S6 Se2 V5 in C2/m by r2SCAN => unit-cell volume (Z = 2) 474.8 Å³, volume per atom 18.26 Å³
ZnSnO2 in P4mm by LDA => unit cell volume 62.37 Å³, number of atoms in the cell 4
As2 Ba3 In2 P2 in Cm by SevenNet-0 (machine-learned potential) => conventional cell volume (Z = 2) 567.5 Å³, volume per atom 31.53 Å³
Al4 In2 N5 P1 in P3m1 by PBEsol => conventional cell volume (12 atoms) 161.2 Å³, volume per atom 13.44 Å³
Al1 Cu5 Ga1 Zn1 in Fmm2 by PBEsol => conventional cell volume (32 atoms) 395.0 Å³, volume per atom 12.34 Å³
In4P2AsSb in P3m1 by LDA => unit-cell volume 223.0 Å³, number of atoms in the cell 8, volume per atom 27.88 Å³
Rb2CuCl4 in Cmce by r2SCAN0 => cell volume V 801.4 Å³, number of atoms in the cell 28
Al1 As1 P1 Sc1 in R3m by MS1 => unit cell volume (hexagonal axes) 598.7 Å³, number of formula units Z 6, volume per atom 24.94 Å³